First-principles data

compound & symmetry & method & remark & result \\
\hline
CdSnAs & #164 & r²SCAN+rVV10 & - & magnetic moment 0.00 μB per formula unit \\
rock-salt nickel monoxide & - & rev-vdW-DF2 & in its own antiferromagnetic order & magnetic moment per formula unit 0.00 μB \\
manganese uranate (MnUO$_4$) & #166 & r²SCAN+U & - & total magnetization per formula unit 0.00 μB \\
Li$_6$NS & #164 & r²SCAN & the magnetic order is undecided & magnetic moment per formula unit 0.30 μB \\
anhydrite II (calcium sulphate) & - & r²SCAN & - & total spin moment 0.00 μB per formula unit \\
Th$_2$ScH$_6$ & #71 & r²SCAN & - & total spin moment 0.00 μB per formula unit \\
L12 Fe3Pt & Pm-3m & GGA-PBEsol & in its own antiferromagnetic order & net magnetic moment 0.00 μB per formula unit \\
Cs2NiO4 & Pnma & r²SCAN+U & - & total spin moment 0.00 μB/formula unit \\
K$_2$Ni$_{12}$As$_7$ & #174 & r²SCAN & - & net magnetic moment 0.00 μB/formula unit \\
Co$_2$FeSi & #131 & GGA-PBEsol & another spin order may be lower & net magnetic moment 4.80 μB per formula unit \\
Fe$_2$Nb$_2$O$_7$ & #46 & r²SCAN & - & magnetic moment 0.00 μB/formula unit \\
sodium tetraselenophosphate (Na$_3$PSe$_4$) & #114 & r²SCAN & - & magnetic moment per formula unit 0.00 μB \\